First-principles data

According to a learned potential, quasi-harmonic to first order, on a structure that the potential relaxed and DFT didn't, cubic Re6Sr4O19 (I23, #197) has an αc (300 K, MLIP) of 4.8 10⁻⁶/K.